Crystal & Theory & Remark & n-type Schottky barrier height [eV] & p-type Schottky barrier height [eV] \\
\hline
cubic NdMg$_2$(111)/cubic Cu$_2$O(111) & r2SCAN+rVV10 with HSE06 band edges & this method failed a lab check: a barrier's change between two metals on one substrate; 4f levels left out & 0.339 & 1.61 \\